* tetragonal ordered In0.5Ga0.5Bi (space group I-42d, No. 122): PET-OMat-S (machine-learned potential) (remark: without LO-TO splitting) highest Γ-point phonon frequency 164 cm-1
* tetragonal Al2MoRu3 (space group P4/mmm, No. 123): PET-OMAD-S (machine-learned potential) (remark: without LO-TO splitting) highest Γ-point phonon frequency 366 cm-1
* rhombohedral FeMn2O6Ti (space group R3, No. 146): GGA-PBEsol (remark: without LO-TO splitting) highest Γ-point phonon frequency 616 cm-1
* monoclinic Ag5Sn (space group C2, No. 5), (100)-plane biaxial strain: -3%, cell clamped out of plane: PET-MAD-S 1.6 (machine-learned potential) (remark: without LO-TO splitting) highest Γ-point phonon frequency 185 cm-1